{"formula": "Co2Pt8ZnCd", "sg": "I4/mmm, #139", "case": "at 10 GPa", "xc": "PBEsol+DMFT", "electronic heat capacity coefficient [mJ/(mol K²)]": 137.9}
{"formula": "MgHf2Zn6", "sg": "P6/mmm, #191", "xc": "r2SCAN", "E_above_hull [meV/atom]": 37, "cohesive energy (E_coh) [eV/atom]": 2.80, "total DOS at the Fermi energy [per eV per atom]": 0.34, "unenhanced Sommerfeld coefficient γ [mJ/(mol K²)]": 7.29, "crystal density [g/cm^3]": 8.64, "spin-orbit-corrected formation energy per atom [eV/atom]": -0.217}
{"formula": "MoAl4", "sg": "Cm, #8", "xc": "r2SCAN", "Cv (T = 50 K) [J/(mol K)]": 13.5, "Cv (T = 100 K) [J/(mol K)]": 51.0, "Cv (T = 200 K) [J/(mol K)]": 94.5, "Cv (T = 298 K) [J/(mol K)]": 109.5, "Cv (T = 600 K) [J/(mol K)]": 120.5, "Cv (T = 1000 K) [J/(mol K)]": 123.0}
{"formula": "V3PtN", "sg": "Pm-3m, #221", "xc": "r2SCAN", "lowest zone-center optical phonon frequency (negative if imaginary) [cm^-1]": 148.4, "directionally averaged linear coefficient of thermal expansion (CTE) at room temperature [10⁻⁶/K]": 7.289, "Grüneisen constant γ at room temperature": 1.985, "constant-pressure heat capacity (Cp) at room temperature [J/(mol K)]": 108.20, "third-law entropy at 298.15 K [J/(mol K)]": 133.00}
{"formula": "Ca2CuGe6", "sg": "Amm2, #38", "xc": "r2SCAN", "E_above_hull [meV/atom]": 113, "cohesive energy (E_coh) [eV/atom]": 3.76, "total DOS at the Fermi energy [per eV per atom]": 0.33, "unenhanced Sommerfeld coefficient γ [mJ/(mol K²)]": 7.02, "crystal density [g/cm^3]": 5.25}
{"formula": "CaMn6Ge6", "sg": "Immm, #71", "xc": "r2SCAN", "E_above_hull [meV/atom]": 72, "cohesive energy (E_coh) [eV/atom]": 3.66, "total DOS at the Fermi energy [per eV per atom]": 0.41, "unenhanced Sommerfeld coefficient γ [mJ/(mol K²)]": 12.6, "crystal density [g/cm^3]": 6.50}
{"formula": "amorphous Ge25As17Te14Se44 (at.%)", "xc": "r2SCAN+rVV10", "remark": "a learned potential made the glass", "S_vib at room temperature [k_B per atom]": 4.94, "zero-point energy per atom [meV/atom]": 26.7}
{"formula": "Ti2RhAl", "sg": "F-43m, #216", "xc": "r2SCAN", "E_above_hull [meV/atom]": 72, "cohesive energy (E_coh) [eV/atom]": 5.26, "total DOS at the Fermi energy [per eV per atom]": 0.75, "unenhanced Sommerfeld coefficient γ [mJ/(mol K²)]": 7.12, "crystal density [g/cm^3]": 6.18}
{"formula": "CrTi3Te8", "sg": "R-3m", "xc": "r2SCAN+rVV10", "E_above_hull [meV/atom]": 14, "cohesive energy (E_coh) [eV/atom]": 3.92, "total DOS at the Fermi energy [per eV per atom]": 0.29, "unenhanced Sommerfeld coefficient γ [mJ/(mol K²)]": 8.2, "crystal density [g/cm^3]": 6.03, "spin-orbit-corrected formation energy per atom [eV/atom]": -0.703}
{"formula": "CaS2O7 (calcium disulfate)", "sg": "P-1, #2", "xc": "r2SCAN", "phonon entropy Sph(50 K) [J/(mol K)]": 27, "phonon entropy Sph(100 K) [J/(mol K)]": 67, "phonon entropy Sph(200 K) [J/(mol K)]": 137, "phonon entropy Sph(298 K) [J/(mol K)]": 194, "phonon entropy Sph(600 K) [J/(mol K)]": 325, "phonon entropy Sph(1000 K) [J/(mol K)]": 439}
{"formula": "LiPbI3", "sg": "Cmc21", "xc": "r2SCAN+rVV10, harmonic, at constant volume", "harmonic heat capacity CV at 298 K (r2SCAN) [J/(mol K)]": 120.5}
{"formula": "Co7Ge3", "sg": "C2/m, #12", "case": "(100) facet, 12.0 Å thick film", "xc": "PBEsol+DMFT", "electronic heat capacity coefficient [mJ/(mol K²)]": 102.8}